Crystal & Space group & Theory & Result \\
\hline
TlAgSe$_2$ & P$\bar{3}$1m, no. 162 & DFT-PBE & unit cell volume (24 atoms) 705.4 Å³ \\
BeTe & F-43m & revTPSS & unit cell volume (Z = 4) 180.6 Å³ \\
InAl$_5$Sb$_6$ & P3m1, no. 156 & RPBE & unit cell volume 382.6 Å³; number of formula units Z 1 \\
Sc$_3$AlGa$_4$O$_{12}$ & R3, no. 146 & SevenNet-l3i5 (machine-learned potential) & unit cell volume (hexagonal axes, Z = 3) 634.2 Å³ \\
Co3NiSi8 & Pm-3m & PET-OMAD-S (machine-learned potential) & unit cell volume (Z = 1) 150.7 Å³ \\
RbZnP & P6$_3$/mmc, no. 194 & DFT-r2SCAN & unit cell volume 156.7 Å³; number of atoms in the cell 6; volume per atom 26.12 Å³ \\
Be$_7$HgSn$_8$Sb$_{16}$ & I$\bar{4}$, no. 82 & HSEsol & unit cell volume 1788 Å³; number of atoms in the cell 64; volume per atom 27.93 Å³ \\
CsCl-type LaHg & Pm$\bar{3}$m, no. 221 & DFT-r2SCAN & unit cell volume (Z = 1) 59.38 Å³; volume per atom 29.69 Å³ \\